We ran LDA on LiCdPTe4 (I-4) (-2.4% uniaxial strain along [110]) and found that its elastic strain energy is 0.786 meV atom⁻¹ and its stress along the uniaxial loading direction (positive for tension) is -0.335 GPa.
We ran r²SCAN on NaMgBN2 (I-4m2, No. 119) (uniaxial [001] strain of -2.25%, laterally clamped) and found that its elastic strain energy is 2.723 meV atom⁻¹ and its stress along the uniaxial loading direction (positive for tension) is -2.616 GPa.
When In3GaP2Sb2 (R3m, No. 160) (+3.6% equibiaxial strain in (0001)) is calculated with HSE06, the elastic strain energy is 26.20 meV atom⁻¹ and the mean in-plane stress (negative in compression) is 3.832 GPa.
We ran PBEsol+D3 on ordered Mg0.4Zn0.6S (R3m, No. 160) (shear strain of +2.25% between the [1-100] and [11-20] directions) and found that its elastic strain energy is 0.829 meV atom⁻¹ and its shearing stress is 0.574 GPa.
When SiGe3 (P3m1) (+3% biaxial strain in the (0001) plane, other dimensions held) is calculated with SCAN, the elastic strain energy is 23.68 meV atom⁻¹ and the mean in-plane stress (negative in compression) is 5.325 GPa.
When monoclinic Y2O3 (C2/m) (+1.12% shear strain between [100] and [010]) is calculated with PBEsol, the elastic strain energy is 0.511 meV atom⁻¹ and the shearing stress is 1.084 GPa.
We ran PBEsol on NaGaO2 (R-3m) (+2% biaxial strain in the (0001) plane) and found that its elastic strain energy is 8.293 meV atom⁻¹ and its mean in-plane stress (negative in compression) is 6.489 GPa.
We ran PET-MAD-S 1.6 (machine-learned potential) on GaB2P3 (P3m1) (+1.6% biaxial strain in the (0001) plane, other dimensions held) and found that its elastic strain energy is 6.636 meV atom⁻¹ and its mean in-plane stress (negative in compression) is 4.503 GPa.